{"compound": "HfSi2N4", "space_group": "Pnma", "method": "DFT (r2SCAN)", "cell volume [Å³]": 244.2, "number of atoms in the cell": 28}
{"compound": "NaLa2Cu2Br2", "space_group": "P-6m2", "method": "DFT (r2SCAN)", "cell volume (7 atoms) [Å³]": 186.5}
{"compound": "Sr2CdSi", "space_group": "Amm2", "method": "DFT (r2SCAN)", "cell volume [Å³]": 255.0, "number of formula units Z": 2}
{"compound": "HgZnS2", "space_group": "Cm", "method": "SevenNet-l3i5 (machine-learned potential)", "cell volume [Å³]": 563.5, "number of formula units Z": 6}
{"compound": "BaZnS2", "space_group": "Pnma", "method": "HSEsol", "cell volume [Å³]": 386.2, "number of formula units Z": 4}
{"compound": "ReCu3Si8P12", "space_group": "P1", "method": "DFT (r2SCAN)", "cell volume (24 atoms) [Å³]": 432.0}
{"compound": "ScRhH6", "space_group": "R-3m", "method": "PET-OMAD-S (machine-learned potential)", "cell volume (hexagonal axes) [Å³]": 170.8, "number of formula units Z": 3}
{"compound": "NbNiCuAl", "space_group": "F-43m", "method": "SCAN", "cell volume (Z = 4) [Å³]": 214.8, "volume per atom [Å³]": 13.43}
{"compound": "Ge2HfN4", "space_group": "Cc", "method": "DFT (PBEsol)", "cell volume (Z = 4) [Å³]": 327.4}
{"compound": "AlPO4", "space_group": "P2/c", "method": "CHGNet 0.3.0 (machine-learned potential)", "cell volume (12 atoms) [Å³]": 96.75, "volume per atom [Å³]": 8.062}
{"compound": "YAgO2", "space_group": "P6_3/mmc", "method": "DFT (r2SCAN)", "cell volume (Z = 2) [Å³]": 131.9}
{"compound": "Na2SiO3", "space_group": "Cmc2_1", "method": "HSE06+D3", "cell volume (24 atoms) [Å³]": 295.7, "volume per atom [Å³]": 12.32}
{"compound": "Mg3Hg2O5", "space_group": "R-3m", "method": "DFT (r2SCAN)", "cell volume (hexagonal axes) [Å³]": 338.7, "number of formula units Z": 3, "volume per atom [Å³]": 11.29}
{"compound": "CaS", "space_group": "P6_3/mmc", "method": "DFT (r2SCAN)", "cell volume (4 atoms) [Å³]": 93.36}
{"compound": "Ca3Cu2O5", "space_group": "Immm", "method": "r2SCAN+rVV10", "cell volume (Z = 2) [Å³]": 239.0}
{"compound": "Hf3Rh4Ge2Si2", "space_group": "Immm", "method": "DFT (r2SCAN)", "cell volume (Z = 2) [Å³]": 346.3, "volume per atom [Å³]": 15.74}
{"compound": "ScLa2", "space_group": "I4/mmm", "method": "DFT (PBEsol)", "cell volume (6 atoms) [Å³]": 183.1, "volume per atom [Å³]": 30.51}
{"compound": "BiSbN2Cl2", "space_group": "Cmmm", "method": "RPBE", "cell volume [Å³]": 252.8, "number of atoms in the cell": 12, "volume per atom [Å³]": 21.06}
{"compound": "ordered Sr0.5Ca0.5AuSb", "space_group": "Cm", "method": "PET-OMAD-S (machine-learned potential)", "cell volume [Å³]": 316.8, "number of atoms in the cell": 12}
{"compound": "AgCoO2", "space_group": "R-3m", "method": "DFT (r2SCAN)", "cell volume (hexagonal axes, Z = 3) [Å³]": 124.1}
{"compound": "CdMgSSe", "space_group": "P3m1", "method": "DFT (r2SCAN)", "cell volume [Å³]": 309.5, "number of formula units Z": 3, "volume per atom [Å³]": 25.79}
{"compound": "V4NiZn", "space_group": "P4/mmm", "method": "PET-OMat-S (machine-learned potential)", "cell volume [Å³]": 78.14, "number of atoms in the cell": 6}
{"compound": "NaZnVO4", "space_group": "I-4", "method": "DFT (r2SCAN)", "cell volume [Å³]": 212.9, "number of formula units Z": 2}
{"compound": "Nb8Fe", "space_group": "I4/mmm", "method": "DFT (r2SCAN)", "cell volume [Å³]": 311.0, "number of formula units Z": 2}